crystal; space group; case; method; surface ionization energy [eV]; lab value
Sr₅Sb₃F; No. 140; (001) surface, top layer half a layer of SbF, then 2 Sr, from the bulk band edges; HSE06; 4.1; -
pyrite-type zinc disulfide; -; (110) surface, top layer S, then Zn₂S₂, from the bulk band edges; r2SCAN; 5.5; -
NiSi(BO₃)₂; No. 148; (101̄4) surface; r2SCAN; 7.2; -
AgFe(SeO3)2; Pna21; (100) surface, ending in O over O, Se, O and Ag, from the bulk band edges; HSE06; 9.8; -
LiCuCO3; Ibca; (010) surface; r2SCAN; 5.2; -
ZnSiSbAs; No. 9; (010) surface; r2SCAN; 5.1; -
SiO₂ (silica); No. 9; (110) surface, top layer O, then SiO, from the bulk band edges; r2SCAN; 11.1; SiO2 (amorphous): surface ionisation energy = 9.4 eV
SrAgBiSe₃; No. 11; (010) surface, 8.4 Å film; r2SCAN+D3(BJ); 5.4; -